DFT results

Formula	Space group	Functional	Energy above hull (E_hull) [meV per atom]	Crystal binding energy relative to isolated atoms [eV atom⁻¹]	Density of states at the Fermi level [per eV per atom]	Bare linear specific-heat coefficient γb [mJ/(mol K²)]	Density ρ [g/cm^3]	Formation energy E_f calculated with spin–orbit coupling (SOC) [eV atom⁻¹]
Sc4OsCd3	P4/mmm, tetragonal	DFT (r2SCAN)	8	3.83	0.69	13.04	7.18	-0.395